Simulation summary

CaNiIr in Imma, No. 74 by r2SCAN -> log moment slope with log volume 8.77, hydrostatic bulk modulus 137 GPa
CrPt6Sb in P4/mmm, No. 123 by r2SCAN -> log moment slope with log volume 0.44, hydrostatic bulk modulus 219 GPa
InIrO4 in I41md, No. 109 by r2SCAN -> log moment slope with log volume 1.84, hydrostatic bulk modulus 205 GPa
Sc3Zr2Zn in P4/mmm, No. 123 by r2SCAN -> log moment slope with log volume 7.45, hydrostatic bulk modulus 71.4 GPa
La5Rh2Ga in I4/mcm, No. 140 by r2SCAN -> log moment slope with log volume 2.25, hydrostatic bulk modulus 45.4 GPa
Ni2CrS4 in Imma, No. 74 by r2SCAN -> log moment slope with log volume 2.13, hydrostatic bulk modulus 85.9 GPa
CoMnCr2Se6 in R3, No. 146 by r2SCAN -> log moment slope with log volume 0.73, hydrostatic bulk modulus 82.1 GPa
Fe3Ni2Pd in Cmmm, No. 65 by r2SCAN -> log moment slope with log volume 0.45, hydrostatic bulk modulus 188 GPa
La6Co13In in I4/mcm by r2SCAN -> log moment slope with log volume 0.45, hydrostatic bulk modulus 72.4 GPa
Fe6GaSi in P4/mmm, No. 123 by r2SCAN -> log moment slope with log volume 0.70, hydrostatic bulk modulus 170 GPa
CrPt4CuGa2 in P4/mmm by r2SCAN -> log moment slope with log volume 0.46, hydrostatic bulk modulus 204 GPa
Tb2Co3Ge5 in Ibam, No. 72 by r2SCAN (remark: 4f moments left out) -> log moment slope with log volume 2.23, hydrostatic bulk modulus 125 GPa
Y4FeGa6Ge6 in Im-3m, No. 229 by r2SCAN -> log moment slope with log volume 1.74, hydrostatic bulk modulus 81.1 GPa
Ca2La3Sb3 in P63/mcm, No. 193 by r2SCAN+rVV10 -> log moment slope with log volume 0.44, hydrostatic bulk modulus 50.6 GPa
HfCo4Rh in F-43m by r2SCAN -> log moment slope with log volume 0.69, hydrostatic bulk modulus 206 GPa
Nb2Cr3Ru in P63/mmc, No. 194 by r2SCAN -> log moment slope with log volume 6.20, hydrostatic bulk modulus 157 GPa